{"formula": "monoclinic BaCuBe₂F₈ (barium copper beryllium fluoride)", "sg": "#12", "xc": "r2SCAN+U", "quadrupole coupling size (Cu) [MHz]": 146, "highest NQR line (Cu) [MHz]": 73.3, "field gradient Vzz (Be) [×10²¹ V/m²]": 0.04, "field gradient's asymmetry (Be)": 0.19, "quadrupole coupling size (Be) [MHz]": 0.052, "highest NQR line (Be) [MHz]": 0.026}
{"formula": "trigonal RbGaSbH", "sg": "#156", "xc": "r2SCAN+rVV10", "mean on site force constant (Rb) [N/m]": 34, "mean on site force constant (Ga) [N/m]": 147, "mean on site force constant (Sb) [N/m]": 117, "mean on site force constant (H) [N/m]": 73}
{"formula": "Sr2ZrTiO6", "sg": "Fm-3m", "xc": "r2SCAN shifted to the HSE06 gap", "onset of direct absorption at 10 per μm [eV]": 4.68, "direct absorption at 589 nm [per μm]": 0.00, "efficiency of an ideal solar cell 0.5 μm thick by direct absorption [%]": 0.0}
{"formula": "cubic Al₄Sb₃As", "sg": "#215", "xc": "r2SCAN with spin–orbit coupling", "remark": "The undoped crystal's own electrons and holes change the coefficient by 10 μV/K or more up to 10¹⁸ per cm³ at 900 K, and the second set's often at heavier doping and lower temperature too. Those values hang on the gap, and on giving electrons and holes the same relaxation time. r2SCAN usually makes a gap too narrow. HSE06 gives these bands a gap of 1.23 eV", "undoped Seebeck coefficient with scattering by density of states (600 K) [μV/K]": -742, "undoped Seebeck coefficient with scattering by density of states (900 K) [μV/K]": -471}